Calculated properties

Calculations on R-3c Ga2O3(0001) on graphene with r2SCAN+rVV10 (remark: this method missed its lab check) yield an electronic contribution to the film's out-of-plane dielectric constant of 3.94.